formula & symmetry & system & functional & result \\
\hline
triclinic C19H13BrOS & P-1, No. 2 & - & r²SCAN+rVV10 & E above hull 191 meV per atom; atomization energy per atom 5.28 eV/atom; crystal density 1.72 g/cm3 \\
LaYO2Te & I4mm & at 600 K & DFT-r2SCAN & median phonon mean free path for heat conduction 3.6 nm; κ-weighted median phonon speed 2.5 km/s; median lifetime of heat-carrying phonons 2.0 ps \\